Computed values

When Bi7O12 (R-3) is calculated with DFT-r2SCAN, the magnetic moment per formula unit is 0.00 μB.

When B2 PdMn (Pm-3m) is calculated with r²SCAN+SOC (remark: not the ground state), the magnetic moment per formula unit is 4.58 μB.

We ran r²SCAN+U on CrNaK2O4 (I-4) and found that its total spin moment per formula unit is 0.00 μB.

We ran DFT-r2SCAN on ZnMg3O4 (Pm-3m) and found that its total magnetization per formula unit is 0.00 μB.

When EuMg3B8F32 (P1) is calculated with r²SCAN+rVV10 (remark: the magnetic order is undecided), the net moment per formula unit is 7.00 μB.

We ran DFT-r2SCAN on FeMn2Rb2O4 (C2/c) and found that its net moment per formula unit is 0.00 μB.

We ran DFT-r2SCAN on CrLi5F8 (R-3m) (remark: another spin order may be lower) and found that its total spin moment is 3.00 μB per formula unit.

We ran DFT-r2SCAN on calcite-type gallium borate (R-3c) and found that its magnetic moment is 0.00 μB per formula unit.

When Cu2Ag2Co (Fmmm) is calculated with TM (remark: another spin order may be lower), the net moment per formula unit is 1.59 μB.

We ran DFT-r2SCAN on InPd6V (P4/mmm) (remark: other calculations of this phase find no net moment) and found that its total spin moment is 1.17 μB per formula unit.

We ran DFT-r2SCAN on Na3Ca2ZrO6 (C2/m) and found that its magnetic moment per formula unit is 1.00 μB.

We ran DFT-HSE06 on CdBiO2I (P2_1/m) and found that its magnetic moment is 0.00 μB/formula unit.

When Ti2Si (P-62m) is calculated with DFT-r2SCAN, the total magnetic moment is 0.00 μB per formula unit.

We ran DFT-r2SCAN on SrCaO4 (P4/mmm) and found that its magnetic moment is 0.00 μB/formula unit.

When MoV3S5Se3 (P3m1) is calculated with DFT-r2SCAN (remark: another spin order may be lower), the magnetic moment is 2.91 μB/formula unit.

We ran DFT-PBEsol on Al2GaGdO6 (Cm) (remark: another spin order may be lower) and found that its magnetic moment is 7.0 μB/formula unit.

We ran DFT-PBEsol on Ru6Cd5P (Immm) (remark: another spin order may be lower) and found that its total magnetic moment is 0.89 μB per formula unit.

When Ca5Si2Sb (I4/mcm) is calculated with DFT-r2SCAN (remark: the magnetic order is undecided), the magnetic moment is 1.0 μB/formula unit.

We ran DFT-PBE on YAgSn (P63mc) and found that its net moment is 0.00 μB/formula unit.

When PdTa2S6 (C2/m) is calculated with optB86b-vdW, the total magnetic moment is 0.00 μB per formula unit.

When Ga3Se4 (P-3m1) is calculated with r²SCAN+rVV10, the total spin moment is 0.00 μB/formula unit.

When Sc5S7 (C2/m) is calculated with DFT-PBEsol, the magnetic moment is 0.00 μB per formula unit.

We ran r²SCAN+rVV10 on Hg5Ca7O6Br12 (Pm) and found that its total magnetic moment per formula unit is 0.00 μB.

We ran vdW-DF3-opt2 on Y2PI2 (P-3m1) and found that its magnetic moment is 0.00 μB per formula unit.

We ran DFT-r2SCAN on ZnLi3H5 (I4/mcm) and found that its net moment per formula unit is 0.00 μB.

We ran r²SCAN+rVV10 on SrSbSeF (P2_1/m) and found that its magnetic moment is 0.00 μB/formula unit.

We ran DFT-r2SCAN on AlSi (P2_1/m) and found that its magnetic moment is 0.00 μB per formula unit.

When Mg3Ca3LiNa2Sb2PTe3 (P31m) is calculated with DFT-r2SCAN, the magnetic moment is 0.00 μB/formula unit.

When CrZnO2 (Cmmm) is calculated with DFT-r2SCAN, the net moment is 0.00 μB/formula unit.

We ran r²SCAN+U on VK3O3 (C2/m) and found that its total spin moment is 0.00 μB per formula unit.

We ran r²SCAN+rVV10 on zinc indium telluride (ZnIn2Te4) (I-4) and found that its net magnetic moment is 0.00 μB per formula unit.

When AgNiF4 (Cmmm) is calculated with DFT-r2SCAN, the magnetic moment is 1.00 μB/formula unit.